First-principles data

At the DFT-PBEsol level, MoHfN<sub>2</sub> (P-6m2) shows a ρ<sub>0λ</sub> averaged over transport directions of 31.75 10⁻¹⁶ Ω m², a ρλ figure of merit for basal-plane transport of 23.67 10⁻¹⁶ Ω m², a ρλ along the c-axis of 100.0 10⁻¹⁶ Ω m², a Hill-averaged Poisson ratio of 0.240, a longitudinal sound speed in the polycrystalline material of 6.977 km s⁻¹ and a transverse elastic wave velocity in the polycrystal of 4.080 km s⁻¹. At the DFT (r2SCAN) level, VTaC (P3m1) shows a ρ<sub>0λ</sub> averaged over transport directions of 23.06 10⁻¹⁶ Ω m², a ρλ figure of merit for basal-plane transport of 24.39 10⁻¹⁶ Ω m², a ρλ along the c-axis of 20.80 10⁻¹⁶ Ω m², a Hill-averaged Poisson ratio of 0.285, a longitudinal sound speed in the polycrystalline material of 6.180 km s⁻¹ and a transverse elastic wave velocity in the polycrystal of 3.388 km s⁻¹.